Computed values

Calculations on tetragonal H7 Na3 Os1 (P4₂/mnm) with r²SCAN yield a max. polar LO freq. of 2187 cm^-1.